Calculated properties

According to r2SCAN meta-GGA, the (110) surface of Y2RuRh [Fm-3m] has a non-dissociative CH$_{4}$ adsorption energy with the r2SCAN functional of -0.12 eV.